Computed values

Within r²SCAN+rVV10, Ca2Bi10O17 in No. 1 is found to have a B/G ratio of 2.79, a longitudinal sound velocity of 2.68 km/s, a shear-wave speed c_s of 1.32 km/s, a Debye-averaged speed of sound of 1.48 km/s, a T_D of 173 K and a theoretical minimum κ_L of 0.45 W/m-K.

C9H9ClN2O2 in No. 2 was studied in r²SCAN+rVV10, where its B/G ratio equals 2.49, its longitudinal sound velocity equals 3.77 km/s, its shear-wave speed c_s equals 1.93 km/s, its Debye-averaged speed of sound equals 2.16 km/s, its T_D equals 304 K and its theoretical minimum κ_L equals 0.95 W/m-K.

ordered Cd0.5Zn0.5O in No. 8 was studied in r2SCAN, where its B/G ratio equals 3.84, its longitudinal sound velocity equals 5.18 km/s, its shear-wave speed c_s equals 2.28 km/s, its Debye-averaged speed of sound equals 2.57 km/s, its T_D equals 325 K and its theoretical minimum κ_L equals 0.98 W/m-K.

KLiCdS2 in P3m1 was studied in r2SCAN, where its B/G ratio equals 1.74, its longitudinal sound velocity equals 4.53 km/s, its shear-wave speed c_s equals 2.59 km/s, its Debye-averaged speed of sound equals 2.87 km/s, its T_D equals 300 K and its theoretical minimum κ_L equals 0.66 W/m-K.